Computed values

strontium magnesium oxide (SrMg4O5) [P21/m, No. 11]; r2SCAN; cell volume 931.2 Å³; number of atoms in the cell 80
zirconium scandium copper silicide (ZrScCu2Si2) [P21/m, No. 11]; PBEsol; cell volume V 182.3 Å³; number of formula units Z 2
Cd4S3Te [P3m1, No. 156]; PBEsol; volume of the conventional unit cell 215.7 Å³; number of formula units Z 1; volume per atom 26.96 Å³
tetragonal WBaO4; r²SCAN, at 300 K with vibrations; unit-cell volume (Z = 4) 409.4 Å³
1144-type Fe4SrCsAs4; r2SCAN; unit cell volume 220.8 Å³; number of atoms in the cell 10
AlIn3P2Sb2 [Cm, No. 8]; r2SCAN; unit cell volume (16 atoms) 458.0 Å³
calcium zinc oxide (CaZnO2) [P-6m2, No. 187]; r2SCAN; cell volume (4 atoms) 55.45 Å³; volume per atom 13.86 Å³
InBAsP [R3m, No. 160]; PET-MAD-S 1.6 (machine-learned potential); unit-cell volume (hexagonal axes, 12 atoms) 230.4 Å³
TlMnCrF6 [F-43m]; PBE; conventional cell volume (36 atoms) 549.7 Å³; volume per atom 15.27 Å³
Zn2MgCdS3Se [Pm]; PBEsol; conventional cell volume 177.1 Å³; number of formula units Z 1
1T-ZrS2 [P-3m1]; PET-MAD (a learned potential that was trained on r²SCAN), at its own relaxed structure and not DFT's; cell volume V (Z = 1) 71.01 Å³
Ta2NiTe2O10 [P-1, No. 2]; r²SCAN+U; volume of the conventional unit cell (Z = 1) 188.7 Å³
Sc2H2ClBr3 [P3m1, No. 156]; LDA; volume of the unit cell (Z = 1) 136.5 Å³
Al2InNAs2 [Cm, No. 8]; PET-OMat-S (machine-learned potential); conventional cell volume (12 atoms) 238.1 Å³
chromium tantalum sulfide (CrTa3S6) [P6322, No. 182]; r2SCAN; unit-cell volume (Z = 2) 351.4 Å³
Ni7Te6O18Cl2 [R-3, No. 148]; r²SCAN+U; unit cell volume (hexagonal axes, Z = 3) 1465 Å³; volume per atom 14.80 Å³
hafnium zirconium selenide (HfZr2Se6) [P-3m1, No. 164]; r²SCAN+D4; unit-cell volume (9 atoms) 233.5 Å³
aluminum selenide (AlSe) [Fm-3m, No. 225]; HSE06; volume of the conventional unit cell (Z = 4) 159.0 Å³
Li3AsF6 [Fmm2, No. 42]; r2SCAN; unit cell volume (Z = 8) 907.2 Å³
mercury telluride (HgTe) [P63/mmc, No. 194]; LDA; volume of the conventional unit cell (Z = 2) 129.1 Å³; volume per atom 32.27 Å³
Y2ScIn3N6 [Pm]; r2SCAN; volume of the unit cell 183.6 Å³; number of formula units Z 1; volume per atom 15.30 Å³
Lu-Rh compound LuRh5 [P6/mmm, No. 191]; r2SCAN; volume of the unit cell (6 atoms) 98.22 Å³; volume per atom 16.37 Å³
sodium silver cobalt oxide (NaAgCo2O4) [P-3m1, No. 164]; r²SCAN+U; conventional cell volume 80.88 Å³; number of formula units Z 1
Hf-Zr-Pt-Pd compound Hf3ZrPt4Pd8 [I4/mmm, No. 139]; PBEsol; cell volume V 498.8 Å³; number of atoms in the cell 32